Calculated properties

Task: estimate the DFT (r2SCAN) result for AlBaLaO4 (P212121).
Answer: electron effective mass 2.80 m_0

Task: estimate the vdW-DF-C09 result for rhombohedral boron nitride (+3% [1-100]/[11-20] shear strain).
Answer: electron effective mass 0.50 m_0

Q: What does WC give for La2S2Se (Immm)?
A: The electron effective mass is 0.71 m_0.

Task: estimate the hybrid DFT (HSE06) result for KNbO3 (potassium niobate) (Amm2) (+3% [001]/[100] shear strain) (remark: doubtful: the cells may differ in a second way, such as a distortion that only some of them made, so their differences needn't come from the stated change).
Answer: electron effective mass 0.56 m_0

Q: What does hybrid DFT (HSE06) give for AuCuBi2O2Se2 (P-4m2)?
A: The electron effective mass is 0.20 m_0.

Task: estimate the DFT (PBEsol) result for KNaTl2O2 (Cm).
Answer: electron effective mass 0.38 m_0

Q: What does hybrid DFT (HSE06) give for InKSe4Zn2 (I222)?
A: The electron effective mass is 0.23 m_0.

Task: estimate the DFT (PBEsol) result for tetragonal SrSnO3 (I4/mcm) (-1.5% biaxial strain in the (001) plane).
Answer: electron effective mass 0.30 m_0

Measurements on CdTe (F-43m) find an electron mass of 0.1 m_e (298 K).
Q: What does r²SCAN+rVV10 give for CdTe (cadmium telluride) (R-3m)?
A: The electron effective mass is 0.18 m_0.

Q: What does DFT (PBEsol) give for SrO2 (I4/mmm) (at 6 GPa)?
A: The electron effective mass is 0.57 m_0.

Q: What does DFT-LDA give for RbNa2AgSO (Pmn21)?
A: The electron effective mass is 0.60 m_0.

Q: What does DFT (PBEsol) give for Ba2Ga4Se3Te5 (Pm)?
A: The electron effective mass is 0.27 m_0.